[WC] K3TlIn2I6 in Cm, monoclinic: cell volume = 989.9 Å³, number of atoms in the cell = 24, volume per atom = 41.25 Å³
[r²SCAN] CaCo2AlSi2 in Cmmm, orthorhombic: cell volume V = 175.4 Å³, number of formula units Z = 2, volume per atom = 14.62 Å³
[r²SCAN] Mo4B in Cmcm, orthorhombic: volume of the conventional unit cell (Z = 4) = 270.8 Å³
[GGA-PBE] theta-TaN: cell volume = 21.95 Å³, number of formula units Z = 1
[r²SCAN+D3(BJ)] ScSeCl in Pmmn, orthorhombic: cell volume V = 147.6 Å³, number of atoms in the cell = 6, volume per atom = 24.60 Å³
[r²SCAN] CoNi7 in Fm-3m, cubic: unit cell volume (32 atoms) = 338.2 Å³
[r²SCAN+rVV10] Sr2Bi2O5 in P-3, trigonal: unit cell volume (54 atoms) = 1105 Å³
[r²SCAN] ZrTi2NbN4 in P4mm, tetragonal: conventional cell volume (Z = 1) = 84.21 Å³
[PET-OMAD-S (machine-learned potential)] TaMo2Si2C5 in P3m1, trigonal: volume of the unit cell = 119.4 Å³, number of formula units Z = 1
[BEEF-vdW] Pt10AlGaAs2 in I4/mmm, tetragonal: unit cell volume = 457.2 Å³, number of formula units Z = 2
[r²SCAN] CaAs3 in P-1, triclinic: volume of the unit cell = 187.4 Å³, number of atoms in the cell = 8
[LDA] Mn2Zr2CSn2 in I4/mmm, tetragonal (remark: doubtful): cell volume V (Z = 2) = 218.0 Å³
[GGA-PBEsol] Ag2AuIn6 in I4/mmm, tetragonal: unit cell volume = 422.6 Å³, number of atoms in the cell = 18, volume per atom = 23.48 Å³
[PET-OMat-S (machine-learned potential)] LaPd2Ge2 in I4/mmm, tetragonal: volume of the conventional unit cell (10 atoms) = 198.6 Å³
[r²SCAN+rVV10] K3RhH4F10 in P-1, triclinic: volume of the conventional unit cell = 490.0 Å³, number of atoms in the cell = 36
[GGA-PBEsol] Ca4IBr7 in Cm, monoclinic: conventional cell volume = 789.7 Å³, number of formula units Z = 2
[r²SCAN] MgPd12Ga3 in P4/mmm, tetragonal: cell volume = 236.6 Å³, number of formula units Z = 1, volume per atom = 14.79 Å³
[r²SCAN] La3YS4 in C2/m: unit cell volume = 389.9 Å³, number of formula units Z = 2, volume per atom = 24.37 Å³
[PET-OMAD-S (machine-learned potential)] TaMo3 in Immm: unit cell volume (Z = 2) = 126.7 Å³
[r²SCAN+SOC] Ta2Al in I4_1/amd, tetragonal: unit cell volume (Z = 8) = 410.5 Å³, volume per atom = 17.10 Å³
[HSE] RuCo2CuRh2Al6 in Pmm2: cell volume V (Z = 1) = 149.9 Å³
[r²SCAN+U] CsKPuBr6 in Cc, monoclinic: volume of the unit cell = 1352 Å³, number of atoms in the cell = 36, volume per atom = 37.56 Å³
[r²SCAN] Zr4TaGe3 in I4/mcm: unit cell volume (32 atoms) = 605.2 Å³
[r²SCAN] Sr2GdOsO6 in C2/m, monoclinic: unit cell volume = 282.2 Å³, number of atoms in the cell = 20
[r²SCAN] LuSc(BO3)2 in P2_1/c, monoclinic: unit-cell volume = 212.8 Å³, number of formula units Z = 2
[r²SCAN] Fe9Ga in P4/mmm, tetragonal: cell volume V (Z = 1) = 119.4 Å³
[r²SCAN] Nb2MnIn in P4/mmm, tetragonal: cell volume V (4 atoms) = 67.97 Å³
[LDA] BI3 in P6_3/m, hexagonal: unit cell volume (Z = 2) = 274.0 Å³, volume per atom = 34.25 Å³
[r²SCAN] OsInGa2 in P4_2nm, tetragonal: unit-cell volume (Z = 4) = 314.1 Å³, volume per atom = 19.63 Å³
[r²SCAN+rVV10] FeSeI in Pmn21: volume of the conventional unit cell = 179.5 Å³, number of formula units Z = 2, volume per atom = 29.92 Å³
[r²SCAN] UPtAl in P-62m: cell volume = 179.1 Å³, number of atoms in the cell = 9
[PET-MAD-S 1.6+D3(BJ) (machine-learned potential)] ordered Hf0.5Ti0.5SnC2 in P3m1, trigonal: cell volume V = 121.0 Å³, number of atoms in the cell = 8